DFT results

## orthorhombic Ca4InN [Cmcm]
r2SCAN+rVV10 results
remark: the magnetic order is undecided
net magnetization: 0.02 μB per atom

## Cr3Si-type V3Ge
DFT-r2SCAN results
a: 4.736 angstrom
ρ: 7.046 g/cm3
avg. NN distance rNN: 2.438 angstrom
minimum first-shell distance around Ge: 2.648 angstrom
maximum first-shell bond length around germanium: 2.648 angstrom
observed: a = 4.769 Å (beta-W type (A15), X-ray diffraction)

## orthorhombic Ag3NbS4 [Pmn21]
DFT-r2SCAN results
E_f: -0.55 eV/atom

## orthorhombic Be2Te7Cl6 [Pnnm], substitutional sulfur impurity at the chlorine site (S_Cl), Wyckoff site 8h, x = 0.14, y = 0.15, z = 0.15
DFT-HSE06 results
remark: further charges may be stable
(+/-) charge transition level above the VBM: 0.49 eV
(+/-) charge transition level below the CBM: 1.31 eV

## orthorhombic K4SnO3 [Pbca]
DFT-HSE06 results
computed Eg^dir: 3.03 eV
computed fundamental gap including spin–orbit effects: 3.03 eV
computed min. direct gap (incl. SOC): 3.03 eV

## triclinic MgCrV(PO4)2F2 [P-1]
r2SCAN+U results
C44: 70.0 GPa
C55: 78.7 GPa
C66: 40.1 GPa
C14: -3.2 GPa
C15: -37.2 GPa
C16: -6.5 GPa

## orthorhombic Nb2PS10 [P21212], substitutional bromine impurity at the sulfur site (Br_S), 4c position, (x, y, z) = (0.19, 0.72, 0.07)
r2SCAN+rVV10 with HSE06 band edges results
ZPL position for electron capture by a center of charge 0: 1.62 eV
reorganization energy for electron capture by the q = 0 defect: 0.85 eV
mean phonon energy ħω for electron capture at q = 0: 30 meV
classical energy barrier to non-radiative electron capture by the defect in charge state 0: 0.17 eV
luminescence peak if a centre of charge 0 captures an electron radiatively: 0.77 eV
full width at half maximum of the emission band at room temperature for electron capture at charge 0: 0.52 eV

## triclinic Gd3CuO6 [P-1]
r2SCAN+rVV10 results
net magnetization: 0.00 μB per atom